crystal & symmetry & functional & unit-cell volume [Å³] & number of atoms in the cell \\
\hline
Ge$_{4}$Sn & C2/m, #12 & LDA & 478.7 & 20 \\